Cu2P7 (C2/m); r²SCAN; stiffness coefficient c44: 48.1 GPa; stiffness coefficient c55: 60.7 GPa; stiffness coefficient c66: 57.8 GPa; stiffness coefficient c15: 18.6 GPa; stiffness coefficient c25: -11.7 GPa; stiffness coefficient c35: 20.0 GPa
In2SnO5 (Cmcm), In interstitial (In_i), in the growth that favours it most; r2SCAN with HSE06 band edges (remark: further charges may be stable); formation energy (EF = Eg/2): -2.50 eV
ZrS (P-62m); HSE06 (remark: doubtful: it includes the strain energy of another functional's geometry); formation energy: -1.53 eV per atom
CaAl2Si2-type BaMg2As2, at 300 K; r2SCAN+rVV10; lattice component of thermal conductivity (κl): 6.7 W/(m·K); isotopically pure lattice thermal conductivity: 6.8 W/(m·K); κph with boundary scattering for 100 nm grains: 4.2 W/(m·K); lattice contribution to the thermal diffusivity: 4.6 mm²/s; constant-volume volumetric heat capacity ρc_v: 1.46 MJ/(m³ K); anharmonic phonon linewidth as a percentage of phonon frequency (weighted by heat capacity): 0.97